Computed values

NaNbO2 (R-3m) was studied in PBEsol, where its bulk modulus K equals 147 GPa. Ir<sub>2</sub>BiO<sub>6</sub> (P-31m, #162) was studied in r²SCAN (remark: not the ground state), where its mean density of states in a window of roughly ±0.4 eV centred on E<sub>F</sub> equals 0.468 states/eV per atom, its spin polarisation near the Fermi level equals -42.39 % and its maximum spin magnetic moment on a single atom equals 0.588 μB. Within r2SCAN+rVV10, Pm-3m TbZn(100) with a Pnma NiGe(001) overlayer is found to have an ideal work of separation of 3.16 J/m², a closest atomic contact across the interface of 2.82 Å and a contact potential difference of 1.33 eV. Within r²SCAN, tantalum dioxide (I4<sub>1</sub>/a, #88) is found to have a B/G of 2.62, a longitudinal speed of sound of 6.15 km/s, a sound velocity v<sub>T</sub> (shear mode) of 3.09 km/s, a Debye sound velocity v<sub>D</sub> of 3.47 km/s, a Θ<sub>D</sub> of 456 K and a κ<sub>L</sub>,min of 1.3 W m⁻¹ K⁻¹. ErVF6 (Fm-3m) was studied in HSE06 (remark: 4f moments left out), where its magnitude of the largest V magnetic moment within atomic spheres equals 1.55 μB. Ce<sub>4</sub>FeBi<sub>2</sub> (I4/mmm, #139) was studied in r2SCAN+rVV10, where its free-carrier plasma energy without interband screening equals 2.28 eV, its minimum Drude plasma frequency over polarization directions equals 1.53 eV, its energy of the lowest-lying plasmon equals 11.18 eV, its solar absorptance of an opaque sample equals 55 %, its daylight transmission at 10 nm thickness equals 25 % and its spectral width of the indefinite-permittivity range equals 0.00 eV. Within r2SCAN, against HSE06's band edges, Zn<sub>i</sub> in Ba<sub>2</sub>ZnO<sub>3</sub> (C2/c, #15) is found to have a donor ionisation energy (E<sub>C</sub> − E<sub>D</sub>) of 1.39 eV and a depth of the deepest CTL from the closest band edge of 1.39 eV. Within r2SCAN+U, Cr<sub>2</sub>Ti<sub>3</sub>Nb(PO<sub>4</sub>)<sub>6</sub> (P1, #1) is found to have a hull distance of 46 meV atom⁻¹ and a D<sub>calc</sub> of 3.30 g/cc. Within r²SCAN, Y<sub>5</sub>Sc (P-62m, #189) is found to have a dip position in the reflection spectrum of 700 nm and a R<sub>min</sub> at the reflectivity dip of 50 %. Positive charge carriers (holes) in Cs<sub>4</sub>PbCl<sub>6</sub> (R-3c, #167) was studied in HSE06+SOC (remark: The holes are so heavy that they may hop rather than move in bands, which the calculation assumes), where its thermopower at 300 K for a doping level of 1e+18 cm⁻³ equals 743 uV/K, its thermopower at 300 K for a doping level of 1e+19 cm⁻³ equals 544 uV/K, its thermopower at 300 K for a doping level of 1e+20 cm⁻³ equals 345 uV/K and its thermopower at 300 K for a doping level of 1e+21 cm⁻³ equals 141 uV/K. Within r2SCAN+rVV10, Ba<sub>2</sub>MgSb<sub>2</sub> (Cmc2<sub>1</sub>, #36) is found to have a hull distance of 5 meV atom⁻¹, a cohesive energy of 3.53 eV per atom, a D<sub>calc</sub> of 4.73 g/cc and a formation energy E<sub>f</sub> calculated with spin–orbit coupling (SOC) of -1.161 eV per atom. the vanadium(210) surface (Pmma, #51) (outermost layer V, subsurface V) was studied in r²SCAN, where its azimuthally averaged tensile surface stress equals 2.3 N/m. Pcca BiGaO3(010) on 4H SiC(11-20) was studied in r2SCAN+rVV10, where its ideal work of separation equals 1.21 J/m², its closest atomic contact across the interface equals 1.72 Å and its interface dipole potential equals -2.24 eV. Within PET-MAD-S 1.6 (machine-learned potential), In<sub>2</sub>CuAg (Pm, #6) (remark: without LO-TO splitting) is found to have a top zone-centre optical mode of 160 cm^-1. NdMnSbO (P4/nmm, #129) (at 300 K) was studied in r²SCAN, where its median heat-carrier speed in the least thermally conductive direction equals 1.6 km/s and its median phonon scattering time for heat-carrying modes in the direction of poorest heat conduction equals 41 ps. TaIrS4 (Pmn21) was studied in r2SCAN+rVV10, where its electron effective mass equals 1.10 mₑ.